DFT results

PbHfSi2O8 [Imm2, No. 44]
functional: PBEsol
conventional cell volume: 253.6 Å³
number of atoms in the cell: 24

As2S3 (arsenic trisulfide) [Pnma, No. 62]
functional: r2SCAN+D3(BJ)-ATM
conventional cell volume (20 atoms): 442.6 Å³

BaMg2N2 [P-3m1, No. 164]
functional: r2SCAN
conventional cell volume (5 atoms): 78.55 Å³
volume per atom: 15.71 Å³

Ni3S4 (trinickel tetrasulfide) [Fd-3m, No. 227]
functional: RPBE
conventional cell volume: 872.5 Å³
number of formula units Z: 8